Simulation summary

DFT-r2SCAN gives the Nb4N5/InGaP2(001) metal-semiconductor junction an interface energy of 1.58 J/m².
DFT-r2SCAN predicts that Ta4GeSi7 [Pmm2] has a formation energy of -0.34 eV/atom.
DFT-r2SCAN gives Sc2ZnAl3 [R-3m] a volume of 17.6 Å³/atom.
DFT-PBEsol gives Co2Cu2Ti [R-3m, no. 166] a density of 8.379 g/cm³, a mean distance to the nearest neighbour of 2.507 Å, a lattice constant a of 2.574 Å, a lattice constant c of 30.34 Å and a mean distance from the Ti site to its 12 nearest neighbours of 2.541 Å.
DFT-r2SCAN gives C migration by the interstitial mechanism in Cu [Fm-3m] (fcc) a migration barrier (in all three dimensions) of 1.12 eV.
DFT-r2SCAN gives NiAgSb2 [P-3m1] a volume of 20.6 Å³/atom.
DFT-r2SCAN gives Fe3Ru3V2 [R3m, no. 160] (remark: metallic, and in good metals electrons carry most of the heat) a bulk over shear modulus of 2.01, a longitudinal sound speed of 6.44 km/s, a transverse sound speed of 3.52 km/s, a mean sound speed of 3.93 km/s, a Debye temperature of 498 K and a minimum lattice thermal conductivity of 1.4 W/(m K).
DFT-r2SCAN gives Co3Pd [P-6m2, no. 187] a magnetisation of 1.43 T and a spin polarisation at Fermi level of -69 %.
B3LYP predicts that As2GaIn2P [Pm, no. 6] has a calculated band gap of 1.05 eV.
DFT-r2SCAN predicts that AsBaFIr [P4/nmm, no. 129] has a width of hyperbolic range of 0.49 eV and a mean interband ε2 from 800 to 2500 nm of 4.2.
r²SCAN with HSE06 band edges gives a Zr substitutional on Y in NOS2Y3 [C2/m, no. 12] (Wyckoff position 4i (0.39, 0, 0.06)) (remark: further charges may be stable) a transition level below conduction band (+1/0) of 0.07 eV.
DFT-PBEsol predicts that AgC4InN4 [P-43m, no. 215] (at p = 6 GPa) has a lowest optical phonon at the zone centre (negative if imaginary) of -106.5 cm⁻¹, a mean electronic relative permittivity of 2.563, a long-wavelength refractive index (mean over directions) of 1.601 and a birefringence (extraordinary less ordinary index) of 0.000.
r²SCAN+rVV10 gives SSe2Sn3 [P-3m1, no. 164] a states at the Fermi level of 0.011 per eV per atom.
r²SCAN+rVV10 predicts that K5BaI6 [C2/m] has a resistivity times mean free path along worst axis of 59.3 ×10⁻¹⁶ Ω m².
HSE06+SOC predicts that p-type conduction in Ba2BrP7 [P21/m, no. 11] has a Seebeck coefficient at 600 K (doping 1e+18 per cm³) of 639 μV/K, a Seebeck coefficient at 600 K (doping 1e+19 per cm³) of 441 μV/K, a Seebeck coefficient at 600 K (doping 1e+20 per cm³) of 248 μV/K and a Seebeck coefficient at 600 K (doping 1e+21 per cm³) of 77 μV/K.
DFT-r2SCAN gives LaCuMgSe3 [P21/m] a rms displacement along one axis at 0 K (La) of 0.037 Å, a rms displacement along one axis at 0 K (Cu) of 0.051 Å, a rms displacement along one axis at 0 K (Mg) of 0.063 Å and a rms displacement along one axis at 0 K (Se) of 0.043 Å.
DFT-r2SCAN gives baddeleyite-type titanium(IV) oxide a hole mass (at 12° from the normal to the bc plane) of 1.0 m_e, a hole mass (along b) of 2.2 m_e and a hole mass (at 12° from c) of 2.4 m_e. Measurements on TiO2 (anatase, I41/amd) find a hole mass of 0.8 m_e.
r²SCAN with HSE06 band edges gives Pd at an interstitial site in 4H-carborundum (remark: further charges may be stable) a transition level above valence band (+2/+1) of 0.40 eV, a transition level below conduction band (+2/+1) of 2.74 eV, a transition level above valence band (+1/0) of 1.16 eV and a transition level below conduction band (+1/0) of 1.98 eV.
r²SCAN+U predicts that NiSnSbO6 [C2/c] has a nearest neighbours (Sb–O) of 1.96 Å, a nearest neighbours (Ni–O) of 2.04 Å and a nearest neighbours (Sn–O) of 2.04 Å.
r²SCAN+SOC gives p-type conduction in Ruddlesden-Popper Al2O7Sm2Sr a highest power factor over relaxation time (300 K) of 12 ×10¹⁰ W/(m K² s), a highest power factor over relaxation time (600 K) of 31 ×10¹⁰ W/(m K² s) and a highest power factor over relaxation time (900 K) of 45 ×10¹⁰ W/(m K² s).
r²SCAN+SOC predicts that Br2GeSr3 [Immm, no. 71] has a valence spin splitting of 0.00 meV, a valence spin splitting coefficient α of 0.00 eV Å, a conduction spin splitting of 0.00 meV and a conduction spin splitting coefficient α of 0.00 eV Å.
r²SCAN+rVV10 gives a hexagonal ZnO(0001)A/trigonal ZrSe2(0001) stack a work of separation of 1.25 J/m², a shortest distance across of 1.83 Å and an interface dipole of -0.542 eV.
r²SCAN+rVV10 predicts that a tetragonal LaOF(100)/cubic InP(110) stack has a work of separation of 1.26 J/m², a shortest distance across of 2.16 Å and an interface dipole of -2.38 eV.
DFT-r2SCAN predicts that CuY8 [P-62m, no. 189] has a nearest neighbours (Y–Cu) of 2.92 Å and a nearest neighbours (Y–Y) of 3.41 Å.